Calculated properties

PET-OMat-S (machine-learned potential) run on CrAs₂ (C2/m), +3% uniaxial strain along [001] finished: lowest optical phonon at the zone centre (negative if imaginary) = 111.4 cm⁻¹
DFT (PBEsol) run on Ba₂GaNbO₆ (Fm3̄m), +3% biaxial strain in the (111) plane finished: energy relative to the unstrained cell = 23.93 meV/atom, mean in-plane stress, positive in tension = 9.440 GPa
hybrid DFT (HSE06) run on V5O9 (P1) finished: theoretical band gap = 1.38 eV [observed: V5O9 (P-1): band gap 0.2 eV]
hybrid DFT (HSE06) run on PrBO3 (Pnma) (remark: 4f levels left out) finished: theoretical least direct gap = 6.35 eV
DFT (r2SCAN) run on Ba₆Sn₂N (P2₁/c) finished: electrons outside the atoms per formula unit = 0.34
r2SCAN+rVV10 with HSE06 band edges run on Nb(110)–MgF₂(100) (rutile type) interface finished: electron barrier = 2.34 eV
DFT (r2SCAN) run on La₂Rh₄ZnGa₃ (P4̄m2) finished: mean Bader basin volume (La) = 21.2 Å³, mean Bader basin volume (Rh) = 21.4 Å³, mean Bader basin volume (Zn) = 14.5 Å³, mean Bader basin volume (Ga) = 15.0 Å³
DFT (r2SCAN) run on Nb₈Co₂PdSb₄ (I4̄2m) finished: field gradient Vzz (Sb) = 4.26 ×10²¹ V/m², field gradient's asymmetry (Sb) = 0.77, quadrupole coupling size (Sb) = 56.0 MHz, highest NQR line (Sb) = 15.4 MHz
r2SCAN+U run on BaFe₄O₇ (P6₃/m) finished: mean Bader charge (Ba) = 1.64 e, mean Bader charge (Fe) = 1.85 e, mean Bader charge (O) = -1.29 e
r2SCAN+U shifted to the HSE06 gap run on MnSnTeO6 (P-31c) finished: refractive index at 589 nm (across c) = 1.99, refractive index at 589 nm (along c) = 1.92
r2SCAN with HSE06 band edges run on Ca₄PdN₂ (Cmcm), C_N finished: transition level above valence band (+1/-1) = 0.73 eV, transition level below conduction band (+1/-1) = 0.03 eV
r2SCAN+U+rVV10 run on KTiBr₄ (P1̄) finished: energy above hull = 10 meV/atom, density = 3.59 g/cm³
DFT (r2SCAN) run on ZnTi₂O₂(PO₄)₂ (Fdd2) finished: volume = 11.8 Å³ per atom
r2SCAN+SOC run on Sn₃GeSi₂ (Cm), Ge_Sn⁰ (next to 1 Ge and 3 Sn), 36-atom cell, from the pure elements (remark: doubtful: it includes the strain energy of another functional's geometry) finished: defect formation energy = -0.01 eV
r2SCAN shifted to the HSE06 gap run on leningradite (PbCu₃V₂O₈Cl₂) finished: refractive index at long wavelengths = 2.16, electronic permittivity = 4.67, refractive index at 589 nm = 2.25, birefringence at long wavelengths = 0.081, birefringence at 589 nm = 0.091, Abbe number = 14 [observed: refractive index 2.29 (leningradite, single crystal, at 589 nm, middle principal value)]
DFT (r2SCAN) run on Ba2BiIrO6 (P-1) finished: mean Bader basin volume (Ba) = 22.9 Å³, mean Bader basin volume (Bi) = 15.9 Å³, mean Bader basin volume (Ir) = 11.3 Å³, mean Bader basin volume (O) = 13.3 Å³
r2SCAN shifted to the HSE06 gap run on RaPdPoO6 (P312) finished: refractive index at long wavelengths = 2.19, electronic permittivity = 4.81, refractive index at 589 nm = 2.31, birefringence at long wavelengths = 0.161, birefringence at 589 nm = 0.201, Abbe number = 12
DFT (r2SCAN) run on CaAl₂O₄ (P2₁/m) finished: highest mode slope = 6.4 cm-1/GPa, highest mode Gruneisen parameter = 1.43, least Gruneisen parameter of modes from 50 cm-1 = 0.53, bulk modulus = 168 GPa
DFT (r2SCAN) run on Zr₄CN₃ (Pm3̄m) finished: mean interband ε2 from 800 to 2500 nm = 13
hybrid DFT (HSE06) run on B_Si substitutional defect at the Si(001)-SiO₂ interface, abrupt-interface model, 1.69×10¹⁴ per cm² (remark: includes band bending; an idealized interface; this method failed its lab check) finished: potential step from the dopant (rise of SiO2's bands against Si's) = 0.40 eV
hybrid DFT (HSE06) run on HgCN₂ (P2₁/c) finished: theoretical band gap = 3.22 eV
r2SCAN+rVV10 run on LaAuSb (P6₃/mmc) finished: permittivity at 633 nm (ε1) = 9.1, permittivity at 633 nm (ε2) = 21
DFT (r2SCAN) run on Ba₂Pd₃PtSb₄ (P4̄m2) finished: energy of formation = -0.86 eV per atom
DFT (r2SCAN) run on Sr₂AuSn (P2₁/m) finished: states at Fermi level with spin-orbit coupling = 0.55 per eV per atom